DFT results

TbPd5Al2 (space group I4/mmm, No. 139) | r²SCAN (remark: 4f moments left out) | magnetic moment: 0.00 μB/formula unit
LiCaSc8B8O3N3 (space group P3m1, No. 156) | PBEsol | magnetic moment: 0.00 μB/formula unit
Ti3Rh6MnFe2 (space group C2/m, No. 12) | r²SCAN (remark: not the ground state) | magnetic moment: 12.24 μB/formula unit
Y4BiMgSe4 (space group I4/m) | r2SCAN+rVV10 | magnetic moment: 0.00 μB/formula unit